At the BEEF-vdW, on RPBE's structures level, the (100) surface plane of Zn-Al compound Zn2Al (#139) (slab: large) (remark: relaxed again to a volume 8% larger than its try's) shows a ΔE_ads of Cl* (DFT, BEEF-vdW) of -1.43 eV, an OH adsorption energy (BEEF-vdW) of -1.36 eV and a BEEF-vdW adsorption energy difference E_ads(Cl) − E_ads(OH) of -0.07 eV.